First-principles data

| Formula | Symmetry | Functional | Result |
|---|---|---|---|
| PtCu4Au2 | I4/mmm, no. 139 | r2SCAN | unit cell volume (14 atoms) 212.5 Å³ |
| Cs3NbSe3Te | R3m, no. 160 | LDA | unit cell volume (hexagonal axes) 891.7 Å³; number of atoms in the cell 24 |
| Cs2Th3Te6 | C2/m | r²SCAN+rVV10 | unit cell volume 943.8 Å³; number of formula units Z 2 |
| AuCuSn8 | C222, no. 21 | MACE-MPA-0 (machine-learned potential) | unit cell volume 508.5 Å³; number of atoms in the cell 20; volume per atom 25.43 Å³ |
| MgCuP | P-62m, no. 189 | LDA | unit cell volume (9 atoms) 128.4 Å³ |
| wurtsalt ZnZrN2 | - | r²SCAN+rVV10 | unit cell volume (4 atoms) 48.76 Å³ |
| HfTe2 | P63mc | r²SCAN+rVV10 | unit cell volume 187.9 Å³; number of atoms in the cell 6; volume per atom 31.32 Å³ |
| C26H14Cl2N2O4 | P-1, no. 2 | r²SCAN+rVV10 | unit cell volume 504.0 Å³; number of formula units Z 1; volume per atom 10.50 Å³ |